formula; space group; theory; cell volume (Z = 2) [Å³]
Sc7Cl10; C2/m; SevenNet-l3i5 (machine-learned potential); 894.7